Simulation summary

At the BEEF-vdW level, Ag2SbAlSe4 [I-4, #82] shows a directionally averaged hole effective mass (harmonic mean) of 0.629 m0.
At the r²SCAN level, NbFe3 [Fm-3m] shows a volume of 13.1 A^3/atom.
According to MS-B86bl, Br substituting for O in CdO [Fm-3m] (1 in 16) has a density of states within about 0.4 eV of the Fermi energy of 0.038 states/eV per atom.
According to r²SCAN, FeCo2Ga3 [P4/mmm] has a relative change in magnetic moment per unit volumetric strain, (dM/M)/(dV/V) of 2.22 and a K of 153 GPa.
At the r2SCAN+rVV10 level, C9H9N3O2 [P-1, #2] shows an effective electron mass at 14° to the ab-plane normal of 1.3 m0 and an electron effective mass at 2° from [1−10] of 6.2 m0.
According to r2SCAN+D3(BJ), WTi2S5Te [P3m1, #156] (constrained to the WMo2S5Te lattice) has a net magnetization of 0.07 μ_B/atom.
At the r2SCAN+rVV10 level, Tl2Au2P2Se6 [C2/m, #12] shows a minimum phosphorus–selenium bond distance d_min of 2.16 Å, a minimum gold–selenium bond distance d_min of 2.43 Å and a minimum thallium–selenium bond distance d_min of 3.19 Å.
At the r²SCAN level, BaMg3In2 [P6_3/mmc, #194] shows a formation enthalpy of -0.30 eV per atom.